monoclinic ZrTa2Se6 [C2/m] by r2SCAN+rVV10 -> electric field gradient Vzz at Zr -4.72 ×10²¹ V/m², EFG asymmetry (Zr) 0.54, modulus of the zirconium nuclear quadrupole coupling e²Qq/h 20.1 MHz, highest ν_NQR(Zr) 5.73 MHz, electric field gradient Vzz at Ta -16.1 ×10²¹ V/m², EFG asymmetry (Ta) 0.28
cubic ZrCoRhIn [F-43m], double counting: fixed, bands: r2scan, kelvin: 600 by r2SCAN+DMFT at 600 K with a fixed double counting, paramagnetic -> paramagnetic DMFT band gap 0.0 eV, maximum single-axis long-lived local moment of the paramagnetic phase from DMFT 0.71 μ_B, largest equal-time local moment along one axis in DMFT 1.52 μ_B
cubic Ta3Co4Be7B [Fm-3m] by DFT-r2SCAN -> net spin moment 0.00 Bohr magnetons per atom
triclinic Nd4NiMn3O12 [P-1] by r2SCAN+U -> average volume per atom 11.7 Å^3/atom
orthorhombic Hf2Zr6AsP7 [Fmm2], closely spaced dopants by DFT-r2SCAN -> density of states within about 0.4 eV of the Fermi energy 0.431 states/eV per atom
monoclinic Pb2UCl8 [C2/m] by DFT-HSE06 -> computed minimum direct energy gap 3.21 eV
rhombohedral La3YGa4O12 [R3c] by DFT-r2SCAN -> minimum principal converse piezoelectric coefficient d with the field along the polar axis -0.8 pC/N, k²_max (thickness-shear mode) 2.8 %, maximum e31,f 0.51 C/m², largest ratio of the squared effective piezoelectric coefficient e31,f to the absolute permittivity 1.0 GPa
Rh2In3 [P-3m1] by PBEsol+DMFT -> largest long-lived d-shell local moment in the paramagnetic state 0.046 μ_B, maximum equal-time d-shell moment 1.133 μ_B, m*/m_band 1.084